First-principles data

According to PET-OMat-S (machine-learned potential), rhombohedral MnFe₂Ni (R3̄m) has a unit cell volume (hexagonal axes, 12 atoms) of 130.8 Å³.
At the r2SCAN+rVV10 level, monoclinic AgCuGeS₃ (Cc) shows a unit cell volume (24 atoms) of 476.2 Å³.
At the r2SCAN meta-GGA level, monoclinic HgGaF₄ (P2/m) shows a unit cell volume (Z = 2) of 194.5 Å³.
At the PET-MAD-S 1.6 (machine-learned potential) level, trigonal KLuSe₂ (P3̄m1) shows a unit cell volume of 112.6 Å³ and a number of formula units Z of 1.